When Ag1 Sb2 Y1 in P4/nmm is calculated with DFT (r2SCAN), the unit cell volume is 196.9 Å³ and the number of formula units Z is 2.

We ran DFT (r2SCAN) on KLiBaH4 in Cmcm and found that its unit cell volume is 445.5 Å³ and its number of atoms in the cell is 28.